crystal & space group & method & result \\
\hline
AgH2N & #113 & HSE06+D3(BJ) & unit cell volume 71.17 Å³; number of atoms in the cell 8 \\
CsKCl2 & #63 & GGA-PBEsol & unit cell volume 554.0 Å³; number of formula units Z 4 \\
ScMnPt2 & I4/mmm & r²SCAN & unit cell volume 130.7 Å³; number of formula units Z 2 \\
SrCaYAgSe4 & #10 & MS-PBEl & volume of the conventional unit cell 215.9 Å³; number of formula units Z 1 \\